Calculated properties

1. YCo2Ge2 (P4/nmm): r²SCAN states at the Fermi level 0.60 per eV per atom